Simulation summary

Crystal & Symmetry & Method & Remark & Result \\
\hline
MgIr2Ga2 & P4/mbm & DFT (PBEsol) & - & conventional cell volume (10 atoms) 150.8 Å³ \\
KPbP & P63mc & r2SCAN meta-GGA & - & conventional cell volume 188.3 Å³; number of atoms in the cell 6; volume per atom 31.39 Å³ \\
wolframite-type FeWO4 & - & LAK & - & conventional cell volume (12 atoms) 136.8 Å³ \\
BaSr3Zn4In4 & Pm & HSE06 hybrid DFT & - & conventional cell volume 335.8 Å³; number of atoms in the cell 12 \\
K2FeSe2O6 & R-3m & DFT (PBEsol) & - & conventional cell volume (hexagonal axes, Z = 3) 490.0 Å³ \\
InPaO4 & P4/mmm & r2SCAN meta-GGA & - & conventional cell volume 74.46 Å³; number of formula units Z 1 \\
TiRu3Al2 & Cmmm & BEEF-vdW & - & conventional cell volume 167.7 Å³; number of formula units Z 2 \\
HfSi2C3 & P3m1 & DFT (PBEsol) & - & conventional cell volume (Z = 2) 144.4 Å³; volume per atom 12.04 Å³ \\
Li3B5O9 & C2 & r2SCAN meta-GGA & - & conventional cell volume 394.7 Å³; number of formula units Z 2; volume per atom 11.61 Å³ \\
ScIn2GaN4 & C2/m & r2SCAN meta-GGA & - & conventional cell volume 185.8 Å³; number of formula units Z 2 \\
PtCu3Al4 & P4/mmm & MACE-MPA-0 (machine-learned potential) & - & conventional cell volume 109.0 Å³; number of formula units Z 1 \\
AgScF4 & R-3m & DFT (PBE) & - & conventional cell volume (hexagonal axes) 246.5 Å³; number of formula units Z 3 \\
Sc3As2S & Immm & r2SCAN+D3(BJ) & - & conventional cell volume 230.7 Å³; number of formula units Z 2 \\
LiVSe2 & R3m & PET-OMAD-S (machine-learned potential) & - & conventional cell volume (hexagonal axes, Z = 3) 197.0 Å³ \\
In3GaAs4 & Pm & PET-MAD-S 1.6 (machine-learned potential) & - & conventional cell volume 431.6 Å³; number of formula units Z 2; volume per atom 26.98 Å³ \\
AgSn & Cmcm & PET-MAD-S 1.6 (machine-learned potential) & doubtful: it relaxed to a cell whose proportions differ from the given one's by over 8% & conventional cell volume 174.3 Å³; number of atoms in the cell 8 \\
Co4As2P2SeS3 & P1 & PBE0-1/3 & - & conventional cell volume (12 atoms) 167.6 Å³; volume per atom 13.96 Å³ \\
AlBiSe & P21/m & rev-vdW-DF2 & - & conventional cell volume 178.9 Å³; number of atoms in the cell 6; volume per atom 29.82 Å³ \\
Ti2Pt2TlSb & I-42d & DFT (PBEsol) & - & conventional cell volume 473.2 Å³; number of formula units Z 4 \\
YPd & Cmcm & HSE06 hybrid DFT & - & conventional cell volume 179.2 Å³; number of formula units Z 4; volume per atom 22.40 Å³ \\
Mn3AuN & P-4m2 & HSE12s & - & conventional cell volume (5 atoms) 73.08 Å³ \\
double perovskite La2MgZrO6 & - & r2SCAN meta-GGA & - & conventional cell volume (20 atoms) 264.8 Å³; volume per atom 13.24 Å³ \\
Ga6P2NAs3 & P31m & GFN1-xTB (tight binding) & - & conventional cell volume (12 atoms) 255.6 Å³; volume per atom 21.30 Å³ \\
Hf4SiC2S & P-6m2 & AM05 & - & conventional cell volume 118.8 Å³; number of atoms in the cell 8 \\